Computed values

Crystal	Space group	Method	Conventional cell volume (Z = 2) [Å³]
orthorhombic Sn3SSeTe	Imm2	PET-OMat-S (machine-learned potential)	345.5